With r²SCAN, we obtain for Na<sub>4</sub>Sb<sub>2</sub>O<sub>5</sub> in #1 a cell volume of 174.8 Å³ and a number of formula units Z of 1. With EAM (force field), we obtain for L11 NiCu in R-3m a unit cell volume (hexagonal axes) of 68.44 Å³, a number of atoms in the cell of 6 and a volume per atom of 11.41 Å³. With PW91, we obtain for CdSn<sub>3</sub>O<sub>4</sub> in #8 a unit cell volume of 281.7 Å³ and a number of formula units Z of 2. With optB88-vdW, we obtain for Y<sub>4</sub>N<sub>3</sub> in #221 a volume of the conventional unit cell (7 atoms) of 117.2 Å³. Calculations on Fe<sub>2</sub>MnNi<sub>2</sub> in #166 with PBEsol (remark: doubtful) yield a cell volume (hexagonal axes, Z = 3) of 154.8 Å³. With HSE06+D3(BJ), we obtain for ordered In<sub>0.5</sub>Ga<sub>0.5</sub>Br<sub>3</sub> in #5 a unit cell volume (16 atoms) of 455.8 Å³. Calculations on Sn<sub>3</sub>Ge in #122 with SevenNet-0 (machine-learned potential) yield a volume of the unit cell of 423.3 Å³, a number of formula units Z of 4 and a volume per atom of 26.46 Å³. Calculations on β-CsCl with LDA yield a cell volume V of 305.4 Å³ and a number of formula units Z of 4. Calculations on Sr<sub>4</sub>ZrTi<sub>3</sub>O<sub>12</sub> in #47 with PBEsol yield a conventional cell volume of 248.2 Å³ and a number of formula units Z of 1. With AM05, we obtain for LaZr<sub>2</sub>Zn in #123 a volume of the unit cell of 88.89 Å³ and a number of atoms in the cell of 4. Calculations on NbHf<sub>2</sub>O<sub>6</sub> in #136 with r²SCAN yield a unit cell volume (18 atoms) of 220.4 Å³. With rVV10, we obtain for Zr4S2Se5Te in P3m1 a conventional cell volume of 310.9 Å³ and a number of atoms in the cell of 12. Calculations on TiMnIrZn in F-43m with PBEsol yield a cell volume V of 214.5 Å³ and a number of formula units Z of 4. With r²SCAN+rVV10, we obtain for GeSi<sub>2</sub>P<sub>4</sub> in #12 a unit cell volume (Z = 4) of 613.2 Å³ and a volume per atom of 21.90 Å³. Calculations on CaCu5-type ThNi<sub>5</sub> with r²SCAN yield a unit cell volume (6 atoms) of 82.32 Å³. Calculations on PbMoF<sub>6</sub> in #225 with r²SCAN yield a unit cell volume (Z = 4) of 685.0 Å³. Calculations on Zr<sub>8</sub>PdPt<sub>7</sub>Sn<sub>2</sub>Ge<sub>2</sub>Si<sub>4</sub> in #8 with r²SCAN yield a volume of the conventional unit cell of 948.9 Å³ and a number of formula units Z of 2. With PET-OMat-S (machine-learned potential), we obtain for LiRhGa2 in Fm-3m a conventional cell volume (16 atoms) of 224.8 Å³ and a volume per atom of 14.05 Å³. With r²SCAN+rVV10, we obtain for C<sub>6</sub>H<sub>5</sub>NO<sub>4</sub>S in #14 a unit cell volume (68 atoms) of 707.9 Å³ and a volume per atom of 10.41 Å³. Calculations on ordered Hg<sub>0.5</sub>Mg<sub>0.5</sub>S in #156 with PET-MAD-S 1.6 (machine-learned potential) yield a conventional cell volume of 97.73 Å³, a number of atoms in the cell of 4 and a volume per atom of 24.43 Å³. Calculations on Cs5Ni2Fe3O10 in I-42d with r²SCAN+U yield a volume of the conventional unit cell of 1455 Å³ and a number of formula units Z of 4. With PBEsol, we obtain for Hg<sub>4</sub>SnPb<sub>3</sub>S<sub>4</sub> in #156 a volume of the unit cell of 313.4 Å³ and a number of atoms in the cell of 12. With r²SCAN+rVV10, we obtain for SnNBr in #59 a cell volume of 126.6 Å³ and a number of atoms in the cell of 6. Calculations on C<sub>14</sub>H<sub>10</sub>N<sub>4</sub>O<sub>6</sub>S in #2 with r²SCAN+rVV10 yield a unit cell volume (70 atoms) of 711.9 Å³ and a volume per atom of 10.17 Å³.